DFT results

AuURbSe3 [Cmcm, No. 63] | r2SCAN | magnetic moment: 2.00 μB per formula unit
Zn4CdS5 [Cmc2_1, No. 36] | r2SCAN | magnetic moment: 0.00 μB/formula unit
ZnNaP [P6_3/mmc, No. 194] | LAK | net moment m per formula unit: 0.00 μB
CuAc2RbSe4 [Cmcm, No. 63] | r2SCAN+rVV10 | magnetic moment per formula unit: 0.00 μB
PbP [Fm-3m, No. 225] | r2SCAN | magnetic moment: 0.00 μB per formula unit
cubic RuCaO3 [Pm-3m, No. 221] | r2SCAN (remark: another spin order may be lower) | total magnetic moment: 2.07 μB/formula unit
NiLa2BaO5 [P-42_1m, No. 113] | r2SCAN+U | total magnetic moment: 0.00 μB/formula unit
SrGeO4H2 [I-42d] | r2SCAN | net moment m per formula unit: 0.00 μB
NaCl-type NpTe | OFR2 (remark: other calculations of this phase find no net moment) | total spin moment: 4.44 μB per formula unit
Ru2LaGeSi [I4mm, No. 107] | r2SCAN | net moment per formula unit: 0.00 μB
Mg2YLuO4F2 [R3m, No. 160] | HSE06+D3 | net moment per formula unit: 0.00 μB
AlCeSi2 [P-3m1, No. 164] | r2SCAN (remark: the magnetic order is undecided) | magnetic moment: 0.99 μB/formula unit
Hg8Na [P6/mmm, No. 191] | r2SCAN | net magnetic moment: 0.00 μB per formula unit
BaFe2P2O7F2 [Pmmn, No. 59] | r2SCAN+U | net moment: 0.00 μB/formula unit
InCs5Te4 [P-42m, No. 111] | r2SCAN+rVV10 | total magnetic moment: 0.00 μB per formula unit
PtV9 [P4/m, No. 83] | PBE | net moment m per formula unit: 0.00 μB